{"compound": "GaSCl", "space_group": "Pmn21", "method": "HSE06+D3", "cell volume V (6 atoms) [Å³]": 139.0}
{"compound": "Mg₃CaC₄N₈", "space_group": "R-3m", "method": "r²SCAN", "unit cell volume (hexagonal axes) [Å³]": 560.0, "number of formula units Z": 3, "volume per atom [Å³]": 11.67}
{"compound": "AgLiS₂", "space_group": "Pnnm", "method": "MACE-MPA-0 (machine-learned potential)", "volume of the unit cell [Å³]": 152.6, "number of formula units Z": 2}
{"compound": "Mn₇CuC₂", "space_group": "P4/mmm", "method": "LDA", "remark": "doubtful", "volume of the unit cell (10 atoms) [Å³]": 100.9, "volume per atom [Å³]": 10.09}
{"compound": "Th₃Y", "space_group": "Pm-3m", "method": "PBEsol", "unit cell volume [Å³]": 121.9, "number of formula units Z": 1}
{"compound": "In₂AgPo₃At", "space_group": "Cm", "method": "r2SCAN+rVV10", "volume of the conventional unit cell (14 atoms) [Å³]": 541.9}
{"compound": "Cu2Al2Se3S", "space_group": "C2", "method": "HSE06", "unit cell volume (16 atoms) [Å³]": 337.1}
{"compound": "Mo₂V₃KO₁₄", "space_group": "Cm", "method": "r²SCAN", "volume of the unit cell (40 atoms) [Å³]": 613.6, "volume per atom [Å³]": 15.34}
{"compound": "SiF4", "space_group": "I-43m", "method": "r2SCAN+D3(BJ)", "remark": "doubtful", "unit cell volume [Å³]": 148.3, "number of atoms in the cell": 10}
{"compound": "ZrTiS4", "space_group": "P-3m1", "method": "PBE+D3(BJ)", "unit cell volume [Å³]": 119.6, "number of formula units Z": 1}
{"compound": "Sn2Si4C3Ge3", "space_group": "P3m1", "method": "optB88-vdW", "unit-cell volume (12 atoms) [Å³]": 209.0}
{"compound": "CaSiP₂", "space_group": "I-42d", "method": "r²SCAN", "unit-cell volume (Z = 4) [Å³]": 345.8}